DFT results

DFT-r2SCAN gives FePd2Au (R3m) a density of states at the Fermi level with spin-orbit coupling of 0.60 per eV per atom.

DFT-HSE06 predicts that MgNiCl4 (#74) has a maximum absolute local magnetic moment on Ni (atomic-sphere integration) of 1.69 Bohr magnetons.

DFT-r2SCAN predicts that LiLa4AlO8 (Cmmm) has a VB1–VB2 splitting of 0.09 eV.

r2SCAN+rVV10 predicts that indium nitride (11-20) with an AlInAs2(100) [zincblende (110)] overlayer has a work per unit area to separate the interface into two free surfaces of 1.64 J m⁻², a shortest interatomic distance across the interface of 1.83 Å and an interfacial dipole energy of 0.820 eV.

PET-MAD-S 1.6 (machine-learned potential) gives NaPoSeS (I-4m2) (1 + 1 superlattice) a cell volume per atom of 25.5 Å3/atom.

r2SCAN+rVV10 gives MnPS4 (#12) a net magnetic moment of the monolayer of 2.08 μB per formula unit, a layer thickness between outermost atomic planes of 2.58 Å, a layer strain upon isolation from the bulk of 0.0 %, a basal spacing of the crystal of 5.67 Å and a minimum interatomic separation between neighbouring layers of 3.63 Å.

DFT-r2SCAN gives MoSc on amorphous Al2O3 (remark: a learned potential made the glass; this method failed a lab check: effective work function on HfO₂) an effective workfunction Φ_eff of 3.544 eV.

DFT-r2SCAN predicts that Ag6In (R-3) has an Ag 4d projected DOS at the Fermi level (states/eV per Ag atom) of 0.043, an In 5s projected DOS at the Fermi level (states/eV per In atom) of 0.099 and an In 5p projected DOS at the Fermi level (states/eV per In atom) of 0.55.

DFT-r2SCAN gives RbNdBeF6 (#11) a ΔH_f of -3.86 eV atom⁻¹.

r2SCAN+rVV10 gives La6Ge3SeS2 (C2/m) a resistivity–mean free path product along the worst axis of 155 ×10⁻¹⁶ Ω m².

PBEsol+D3 gives RbTlS (#156) a cell volume per atom of 32.8 Å3/atom.

DFT-r2SCAN predicts that YMgCuIn (F-43m) has a N(E_F) of 0.32 per eV per atom.